First-principles data

At the r²SCAN level, V2Ni9Cu (P4/mmm) shows a bulk modulus of 229 GPa.

At the PBE0 level, Mg on Si's site next to interstitial O in beta-Si3N4 (P63/m) (remark: Mg_Si–O_i can rearrange into a lower defect) shows a binding energy (positive if they attract) (Mg_Si(-1) + O_i(0) → Mg_Si–O_i(-1)) of 1.06 eV and a binding energy (positive if they attract) (Mg_Si(-2) + O_i(0) → Mg_Si–O_i(-2)) of 0.69 eV.

According to HSE, the (001) surface plane of monoclinic Sr3NiScO6 (C2/c) (a half layer of Ni termination above O, from the bulk band edges) has a surface electron affinity of 3.2 eV.

According to r²SCAN, Ti6NbIn (Pm-3) has a log moment slope with log volume of 2.02 and a hydrostatic bulk modulus of 113 GPa.

At the r2SCAN+rVV10 level, hexagonal BiNi2Te2 (P6_3/mmc) shows a shear modulus of 25.3 GPa, a Young's modulus of 65.0 GPa, a Poisson ratio of 0.28, a density of 8.87 g/cm³, a hydrostatic bulk modulus of 42.7 GPa and a universal anisotropy index of 0.92.

At the r²SCAN level, hexagonal InTiSe2 (P-6m2) shows a nearest neighbours (Ti–Se) of 2.56 Å and a nearest neighbours (In–Se) of 2.97 Å.

At the r²SCAN level, monoclinic Pb5TeO8 (P2_1/c) shows an energy above hull of 0.0 meV/atom, a cohesive energy of 4.06 eV/atom, a density of 8.78 g/cm³ and a formation energy with spin-orbit coupling of -1.168 eV/atom.

At the r2SCAN with spin–orbit coupling level, hexagonal Mn4ZnC2P (P-6m2) shows a magnetic anisotropy constant of -1.13 MJ/m³, a magnetic anisotropy energy of -0.15 meV per magnetic atom and a spin magnetisation of 0.10 T.

According to r2SCAN+U, the (11-20) surface of LaCuO3 (R-3c) has a surface energy of 1.2 J/m2.

According to GGA-PBEsol, a Pb atom occupying a Ge lattice site (Pb(Ge)) in cubic Zr4Co7Ge6 (Im-3m) (1 out of 12) has a substitution energy of 2.3 eV.

At the r2SCAN shifted to the HSE06 gap with spin–orbit coupling level, orthorhombic TlH2I (Pmmn) shows an onset of direct absorption at 1 per μm of 3.07 eV, a calculated onset above band gap of 0.02 eV, an onset of direct absorption at 10 per μm of 3.18 eV, a direct absorption at 589 nm of 0.00 per μm and an efficiency of an ideal solar cell 0.5 μm thick by direct absorption of 3.7 %.

According to r2SCAN with HSE06 band edges, the Zn self-interstitial (Zn(i)) in orthorhombic Cd2ZnO3 (Imm2) (remark: further charges may be stable) has a transition level above valence band (+2/+1) of 1.22 eV, a transition level below conduction band (+2/+1) of 0.04 eV, a transition level above valence band (+1/0) of 1.25 eV and a transition level below conduction band (+1/0) of 0.01 eV.

According to r²SCAN, Ba3YB9O18 (P63/m) (remark: has imaginary modes) has a most imaginary phonon frequency of -38 cm-1 and a highest phonon frequency of 1547 cm-1.

According to r2SCAN+rVV10, Bi2AsSe (R-3m) has a bulk modulus of 68 GPa.

According to r²SCAN, tetragonal Y2Cu2In (P4/mbm) has an electron phonon coupling lambda of 0.55, a three lowest branches share of lambda of 22 %, a superconducting temperature of 1.4 K, a superconducting temperature anisotropic of 1.6 K, a superconducting temperature by McMillan's formula of 1.6 K and a superconducting temperature by Allen and Dynes formula of 1.7 K.

According to r2SCAN+U, orthorhombic SrMnO(BO3) (Pnma) has a Curie temperature of 18 K, a mean field temperature of 90 K, a Curie Weiss temperature of 90 K, a magnon bandwidth of 25 meV, a spin wave stiffness of 5.5 meV Å² and an exchange stiffness of 0.11 pJ/m.

According to GGA-PBEsol, monoclinic Cd3HgZn2Se6 (Cm) has a hole mass (harmonic mean over directions) of 0.104 m_e, a shear modulus (Hill average) of 18.56 GPa, a Young's modulus (Hill average) of 50.06 GPa, a highest zone-centre vibration of the computed cell of 211.8 cm⁻¹, a Poisson's ratio (Hill average) of 0.348 and a longitudinal speed of sound in a polycrystal of 3.634 km/s.

At the GGA-PBEsol level, AlN ([1-100]–[11-20] shear strain: +4.5%) shows an energy relative to the unstrained cell of 8.029 meV/atom and a shear stress of 5.452 GPa.

According to r²SCAN, monoclinic Ti2TaGeSi5 (C2) has a density of 6.272 g/cm³, a mean distance to the nearest neighbour of 2.556 Å, a lattice constant a of 4.771 Å, a lattice constant b of 8.244 Å, a lattice constant c of 6.592 Å and a β of the conventional cell of 90.01 °.

According to GGA-PBEsol, cubic BaNbO3 has a density of states within about 0.4 eV of the Fermi level of 0.245 states/eV per atom, a shear modulus (Hill average) of 95.82 GPa, a Young's modulus (Hill average) of 245.5 GPa, an elastic constant C11 of 353.2 GPa, an elastic constant C12 of 104.0 GPa and an elastic constant C44 of 80.31 GPa.

According to r²SCAN, orthorhombic Mg5Ti (Pmma) has a resistivity times mean free path along worst axis of 38.4 ×10⁻¹⁶ Ω m².

At the r2SCAN+U level, tetragonal MnTiO4 (I-4m2) shows a Curie temperature of 101 K, a mean field temperature of 174 K, a Curie Weiss temperature of 174 K, a magnon bandwidth of 61 meV, a spin wave stiffness of 47 meV Å² and an exchange stiffness of 0.87 pJ/m.

According to r²SCAN, hexagonal YTa2B6 (P6/mmm) has a states at the Fermi level of 0.21 per eV per atom.

At the HSE level, trigonal GaSiO3 (P-31m) shows a lattice thermal conductivity along a at 300 K by the Boltzmann equation in HSE06 of 50.75 W/(m K), a lattice thermal conductivity along b at 300 K by the Boltzmann equation in HSE06 of 50.75 W/(m K), a lattice thermal conductivity along c at 300 K by the Boltzmann equation in HSE06 of 30.78 W/(m K), a free path beyond which half of the heat is carried at 300 K by the Boltzmann equation in HSE06 of 309.8 nm, a mean lattice thermal conductivity with one isotope of each element at 300 K by the Boltzmann equation in HSE06 of 44.69 W/(m K) and a share of the heat-carrying phonons' scattering that is by four-phonon collisions at 300 K by the Boltzmann equation in HSE06 of 2.5 %.

At the r²SCAN level, orthorhombic NiPd3P2 (Ibam) shows a states at the Fermi level of 0.53 per eV per atom.

According to r2SCAN with spin–orbit coupling, tetragonal BaRh2B2 (I4/mmm) (remark: The undoped crystal's own electrons and holes change the coefficient by 10 μV/K or more up to 10²¹ per cm³ at 300 K, up to 10²¹ at 600 K and up to 10²¹ at 900 K, and the second set's often at heavier doping and lower temperature too. Those values hang on the overlap, and on giving electrons and holes the same relaxation time. r2SCAN can close a real gap) has a undoped Seebeck coefficient (300 K) of 14 μV/K, a undoped Seebeck coefficient (600 K) of 18 μV/K and a undoped Seebeck coefficient (900 K) of 16 μV/K.

According to r²SCAN, Mo2AlC (R3m) has a wavelength (dip in reflectance) of 400 nm and a reflectance (dip in reflectance) of 40 %.

According to r²SCAN, LaMg4Ni2 (I4/mmm) has an energy of formation of 0.1 eV/atom.

According to r2SCAN+U, rhombohedral CsRa2Co2F9 (R3m) has a net moment of 0.0 μB/atom.

According to r²SCAN, the neutral O vacancy (V(O)) in orthorhombic SrNb8O14 (Pbam) has a change of the net moment by a vacancy of 0.00 μB.

According to r²SCAN, the neutral O vacancy (V(O)) in rhombohedral Li4TaNb3O12 (R3) (9b site (0.01, 0.63, 0.22), under O-rich conditions) has a unrelaxed formation energy of 6.65 eV and a change of net moment of 0.0 μB.

At the MACE-MPA-0 (machine-learned potential) level, rhombohedral ordered Si0.5Sn0.5 (R-3m) (+0.5% strain applied along the [0001] axis) shows a volume of 27 Å³/atom.